Simulation summary

Q: What does r2SCAN+SOC give for Ti4HfSiN2 (P-6m2)?
A: The unit-cell volume (Z = 1) is 107.9 Å³.

Q: What does EAM (force field) give for W4Ni (I4/m)?
A: The unit-cell volume is 152.5 Å³ and the number of atoms in the cell is 10.

Q: What does PET-MAD-S 1.6+D3(BJ) (machine-learned potential) give for zinc-blende InSb (F-43m)?
A: The unit-cell volume (8 atoms) is 275.4 Å³ and the volume per atom is 34.42 Å³.

Q: What does PW91 give for Co2GeSi (P21)?
A: The unit-cell volume (8 atoms) is 93.74 Å³.

Task: estimate the PET-OMAD-S (machine-learned potential) result for Pt5Pd2Zn (I4/mmm).
Answer: unit-cell volume 233.8 Å³, number of formula units Z 2 and volume per atom 14.61 Å³

Q: What does DFT-r2SCAN give for Ba2Mg14Pt3 (R-3m)?
A: The unit-cell volume (hexagonal axes, 57 atoms) is 1290 Å³.

Q: What does DFT-r2SCAN give for MnTi5N6 (C2/m)?
A: The unit-cell volume (Z = 2) is 229.9 Å³ and the volume per atom is 9.580 Å³.

Task: estimate the DFT-r2SCAN result for Mn4Pd9In3 (I4/mmm).
Answer: unit-cell volume (Z = 2) 508.8 Å³

Task: estimate the DFT-r2SCAN result for CdInPSe (R3m).
Answer: unit-cell volume (hexagonal axes) 326.3 Å³ and number of atoms in the cell 12

Task: estimate the rigid-ion Morse (force field) result for SnGeO4 (Pnc2).
Answer: unit-cell volume 127.5 Å³, number of formula units Z 2 and volume per atom 10.63 Å³

Task: estimate the HSE03 result for AgPt2Zn (I-4m2).
Answer: unit-cell volume (8 atoms) 123.7 Å³

Q: What does DFT-r2SCAN give for MoAl5 (R-3c)?
A: The unit-cell volume (hexagonal axes) is 545.5 Å³ and the number of atoms in the cell is 36.

Q: What does PBE+U give for GdCo9In4 (I4/mcm)?
A: The unit-cell volume is 863.5 Å³ and the number of atoms in the cell is 56.

Task: estimate the PET-MAD-S 1.6 (machine-learned potential) result for WGe (P213).
Answer: unit-cell volume (Z = 4) 122.7 Å³

Task: estimate the DFT-r2SCAN result for Th2ScCPO2 (R3m).
Answer: unit-cell volume (hexagonal axes, Z = 3) 367.5 Å³

Q: What does SevenNet-l3i5 (machine-learned potential) give for P4Te3 (R-3m) (remark: doubtful: it relaxed to a cell whose proportions differ from the given one's by over 8%)?
A: The unit-cell volume (hexagonal axes) is 526.9 Å³ and the number of atoms in the cell is 21.